First-principles data

Crystal & Symmetry & Case & Theory & Cleavage energy [J/m2] \\
\hline
monoclinic ordered WS$_{0.5}$Se$_{1.5}$ & C2/m, No. 12 & 2D sheet, 1-layer slab & r2SCAN+D3(BJ) & 0.46 \\